Computed values

scheelite-type CaSeO₄
functional: G0W0 with the Bethe-Salpeter equation (from r2SCAN)
calculated E_g^opt (G0W0+BSE): 6.03 eV
energy of the lowest-lying direct excitonic state at the G₀W₀+BSE level: 6.07 eV
calculated E_b of the optical-gap exciton: 1.28 eV

ScAsO₃ (space group R3m, No. 160)
functional: G0W0 with the Bethe-Salpeter equation (from r2SCAN)
remark: estimated for the indirect exciton, with the direct one at 5.97 eV
calculated E_g^opt (G0W0+BSE): 5.65 eV

RbLi₂ErBr₄Cl₂ (space group C2, No. 5)
functional: G0W0 with the Bethe-Salpeter equation (from r2SCAN)
remark: 4f levels left out
calculated E_g^opt (G0W0+BSE): 6.40 eV
energy of the lowest-lying direct excitonic state at the G₀W₀+BSE level: 6.40 eV
calculated E_b of the optical-gap exciton: 1.53 eV